DFT results

| formula | symmetry | method | remark | result |
|---|---|---|---|---|
| hexagonal Ir3MnY2 | P63/mmc, no. 194 | DFT (r2SCAN) | - | net magnetic moment 0.00 μB per formula unit |
| monoclinic Co2Na2O6Te | C2/m, no. 12 | DFT (PBEsol) | other calculations of this phase find no net moment | total magnetic moment 6.00 μB/formula unit |
| monoclinic B12C2Mg | Pm, no. 6 | DFT (r2SCAN) | - | total magnetic moment per formula unit 0.00 μB |
| tetragonal As2BaTi2 | I4/mmm, no. 139 | DFT (r2SCAN) | the magnetic order is undecided | magnetic moment per formula unit 0.00 μB |
| orthorhombic Br2C16Pr | Pmma, no. 51 | r²SCAN+rVV10 | 4f moments left out | total magnetic moment per formula unit 0.00 μB |
| RhF4 | Fdd2 | DFT (r2SCAN) | - | total magnetic moment 1.0 μB/formula unit |
| Hf4NiSi | P4/mcc | DFT (r2SCAN) | the magnetic order is undecided | total spin moment 0.43 μB per formula unit |
| tetragonal AlCsHg2S4 | I-42d, no. 122 | DFT (PBE) | - | magnetic moment per formula unit 0.00 μB |
| TiNbCrN3 | P3m1 | revTPSS | another spin order may be lower | net magnetic moment 2.48 μB per formula unit |
| monoclinic O6Ti2W | C2, no. 5 | MS-B86bl | another spin order may be lower | magnetic moment 1.91 μB per formula unit |
| triclinic C3Cs3InK2N6 | P1, no. 1 | r²SCAN+rVV10 | - | net moment 0.00 μB/formula unit |
| monoclinic O4SbV | C2, no. 5 | DFT (r2SCAN) | - | magnetic moment 0.00 μB per formula unit |